{"formula": "V4AlC2Sb", "sg": "P-6m2", "xc": "r2SCAN", "net moment per formula unit [μB]": 0.00}
{"formula": "HfTa3C4", "sg": "Cmmm", "xc": "r2SCAN", "net moment per formula unit [μB]": 0.00}
{"formula": "ScCuZn2", "sg": "Fm-3m", "xc": "r2SCAN", "net moment per formula unit [μB]": 0.00}
{"formula": "Ga2GeSb", "sg": "Cm", "xc": "r²SCAN+rVV10", "net moment per formula unit [μB]": 0.00}
{"formula": "MnPd4Ni4", "sg": "I4/mmm", "xc": "PBEsol", "remark": "another spin order may be lower", "net moment per formula unit [μB]": 7.22}
{"formula": "CdP2", "sg": "I4122", "xc": "r²SCAN+rVV10", "net moment per formula unit [μB]": 0.00}
{"formula": "AcPb3", "sg": "Cmcm", "xc": "r2SCAN", "net moment per formula unit [μB]": 0.00}
{"formula": "Ag2HgSiSe4", "sg": "I-42m", "xc": "HSE06", "net moment per formula unit [μB]": 0.00}